With DFT (r2SCAN), we obtain for CoNb<sub>5</sub>RhV [Pmm2] a formation energy from the elements of -0.14 eV atom⁻¹.
Calculations on pyroxene-type BiGaO<sub>3</sub> (+1.5% biaxial strain in the (010) plane) with DFT (r2SCAN) yield a total energy per atom referenced to zero strain of 2.344 meV/atom and an average in-plane stress (tensile positive) of 1.759 GPa.
Calculations on holes in C2H6BiN9OS [P-1] with r²SCAN+SOC yield a peak relaxation-time-normalized power factor at 300 K of 6.3 ×10¹⁰ W/(m K² s), a peak relaxation-time-normalized power factor at 600 K of 8.5 ×10¹⁰ W/(m K² s) and a peak relaxation-time-normalized power factor at 900 K of 8.9 ×10¹⁰ W/(m K² s).
Calculations on MoN<sub>2</sub> [P-6m2] with PET-OMAD-S (machine-learned potential) yield a volume of 9.3 A^3/atom.
Calculations on C<sub>4</sub>H<sub>12</sub>CoN<sub>2</sub>O<sub>6</sub>S<sub>2</sub> [P2<sub>1</sub>/c] with r²SCAN+rVV10 yield an absolute value of the nuclear quadrupole coupling constant of cobalt of 134 MHz, a maximum cobalt nuclear quadrupole resonance (NQR) frequency of 26.1 MHz, an EFG V<sub>zz</sub> (S) of -3.24 ×10²¹ V/m², a (V<sub>xx</sub> − V<sub>yy</sub>)/V<sub>zz</sub> at the S site of 0.64, an absolute value of the nuclear quadrupole coupling constant of sulfur of 5.44 MHz and a maximum sulfur nuclear quadrupole resonance (NQR) frequency of 2.90 MHz.
With r²SCAN+rVV10, we obtain for AuO<sub>4</sub>Te [Cmmm] a number of electrons in occupied 2p states per O atom of 4.8 and a band center ε_2p − E<sub>F</sub> of occupied O states of -4.77 eV.
With DFT (r2SCAN), we obtain for CuNb<sub>6</sub>Ni [I4/mmm] a formation energy from the elements of 0.03 eV atom⁻¹.
Calculations on BiTeSe [C2/m] with HSE06+SOC yield a number density of carriers of each sign without doping at 300 K of 1e+18 per cm³, a number density of carriers of each sign without doping at 600 K of 8.5e+18 per cm³ and a number density of carriers of each sign without doping at 900 K of 3e+19 per cm³.
Calculations on an Al<sub>8</sub>Ge<sub>3</sub>Sr<sub>14</sub>(10-11) slab [R-3] (top layer a half-occupied layer of Sr, then Sr, from the bulk band edges) with hybrid DFT (HSE06) yield a valence band maximum below the vacuum level of 2.97 eV.
With DFT (r2SCAN), we obtain for PSc<sub>3</sub> [Pnma] a phonon free energy at 50 K of 38 meV/atom, a phonon free energy at 100 K of 35 meV/atom, a phonon free energy at 200 K of 21 meV/atom, a phonon free energy at 298 K of -3 meV/atom, a phonon free energy at 600 K of -120 meV/atom and a phonon free energy at 1000 K of -334 meV/atom.
Calculations on AgF<sub>6</sub>Zr [P-1] with DFT (r2SCAN) yield a ratio of bulk modulus to shear modulus of 1.16, a longitudinal speed of sound of 2.67 km s⁻¹, a v<sub>t</sub> of 1.69 km s⁻¹, a Debye sound velocity v<sub>D</sub> of 1.86 km s⁻¹, a Debye temp. of 222 K and a minimum lattice thermal conductivity of 0.54 W m⁻¹ K⁻¹.
Calculations on Li<sub>3</sub>Np<sub>2</sub>S<sub>6</sub>Ti [C2/m] with DFT (r2SCAN) yield a nearest-neighbour bond length d(Ti–S) of 2.51 Å, a nearest-neighbour bond length d(Li–S) of 2.57 Å and a nearest-neighbour bond length d(Np–S) of 2.76 Å.
Calculations on Al on Si's site next to Sn on Si's site in diamond cubic Si [Fd-3m] with hybrid DFT (HSE06) (remark: Al_Si–Sn_Si(0) may not be converged; shallow levels aren't counted) yield a most positive stable charge state of 0 e.
With DFT (r2SCAN), we obtain for Ag2ZnGa [Fm-3m] a calculated VBM–CBM gap of 0.00 eV.
Calculations on B<sub>2</sub>Fe [Pmmn] with DFT (r2SCAN) yield a Fermi-level density of states of 0.18 per eV per atom.
Calculations on Nb4C2BiS [P-6m2] with DFT (r2SCAN) yield a nearest-neighbour bond length d(Nb–C) of 2.19 Å, a nearest-neighbour bond length d(Nb–S) of 2.61 Å and a nearest-neighbour bond length d(Nb–Bi) of 3.04 Å.
With DFT (r2SCAN), we obtain for HfTi2O6 [Pbcn] (temperature: 300) a phonon thermal conductivity along the c axis at 300 K from r2SCAN Boltzmann transport calculations of 2.85 W m⁻¹ K⁻¹.
With DFT (r2SCAN), we obtain for AlIrSr [P4/nmm] a Fermi-level density of states of 0.36 per eV per atom.
With HSE06+SOC, we obtain for conduction electrons in marcasite P<sub>2</sub>Ru a peak relaxation-time-normalized power factor at 300 K of 7.7 ×10¹⁰ W/(m K² s), a peak relaxation-time-normalized power factor at 600 K of 21 ×10¹⁰ W/(m K² s) and a peak relaxation-time-normalized power factor at 900 K of 43 ×10¹⁰ W/(m K² s).
Calculations on LuNiSi [I41md] with DFT-PBEsol yield a N(E) within ~0.2 eV of E<sub>F</sub> of 0.649 states/eV per atom, an arithmetic mean of the Voigt and Reuss shear moduli of 51.28 GPa, a Young's modulus (Voigt–Reuss–Hill average) of 135.3 GPa, a second-order elastic constant C<sub>11</sub> of 173.7 GPa, a second-order elastic constant C<sub>12</sub> of 79.34 GPa and a second-order elastic constant C<sub>13</sub> of 105.1 GPa.
Calculations on Mg<sub>5</sub>Rh<sub>6</sub>Si [Cmmm] with DFT (r2SCAN) yield an EFG V<sub>zz</sub> (Si) of 1.02 ×10²¹ V/m² and a (V<sub>xx</sub> − V<sub>yy</sub>)/V<sub>zz</sub> at the Si site of 0.77.
With DFT-PBEsol, we obtain for CaCl<sub>6</sub>Sn [P312] a static k value of 7.8.
Calculations on AcH<sub>6</sub>RuTl [P3m1] with r²SCAN shifted to the HSE06 gap yield a zero-frequency electronic refractive index of 2.89, an electronic dielectric constant of 8.34, a refractive index at 589 nm of 3.26, a Δn(λ → ∞) of 0.157, a birefringence at 589 nm of 0.087 and a lowest photon energy with direct absorption coefficient α<sub>dir</sub> ≥ 1 μm⁻¹ of 2.59 eV.
Calculations on Ba<sub>5</sub>BiI<sub>5</sub> [C2/m] with r²SCAN+rVV10 yield a volume of 45.9 A^3/atom.